Computed values

With r2SCAN, we obtain for Sc2ZrTi3Mn2P4 in Cm (remark: doubtful) a cell volume (48 atoms) of 756.6 Å³.
With r2SCAN, we obtain for La3Rh7As4 in C2/m a cell volume (28 atoms) of 506.8 Å³ and a volume per atom of 18.10 Å³.